Calculations on K2CuSb (space group Cmcm) with r2SCAN+rVV10 yield a volume of the conventional unit cell of 508.2 Å³ and a number of formula units Z of 4.